[r2SCAN, harmonic] monoclinic CaAl₂O₄ (P2₁/m, #11): r2SCAN vibrational entropy at 298 K = 89.6 J/(mol K), ω_max(Γ) (r2SCAN, no LO-TO splitting) = 756 cm^-1, r2SCAN most negative phonon frequency (0 if no imaginary modes) = 0 cm^-1, r2SCAN frequency of the lowest optical mode at Γ (negative values denote imaginary frequencies) = 157 cm^-1, average phonon frequency (r2SCAN) = 444 cm^-1, zero-point energy (r2SCAN) = 82.7 meV atom⁻¹ [experimental value: CaAl2O4 (P21/c): standard entropy = 114.22 J/(mol K) (298 K)]
[PBEsol+DMFT] orthorhombic ZrCoGe(001) slab (Pnma, #62), 10.7-Å-thick slab: linear specific heat coefficient γ = 10.401 mJ/(mol K²)
[r2SCAN meta-GGA] rhombohedral Co₂IrPt (R3̄m, #166): hull distance = 97 meV atom⁻¹, cohesive energy = 5.56 eV atom⁻¹, N(E_F) = 1.01 per eV per atom, γ_band = 9.56 mJ/(mol K²), mass density = 15.96 g cm⁻³, SOC-corrected formation energy = 0.002 eV atom⁻¹
[r2SCAN meta-GGA] rhombohedral NdFe₁₂B₆ (R3̄m, #166): hull distance = 67 meV atom⁻¹, N(E_F) = 0.58 per eV per atom, γ_band = 26.0 mJ/(mol K²), mass density = 7.25 g cm⁻³, total magnetic moment without the 4f contribution = 25.81 μB per formula unit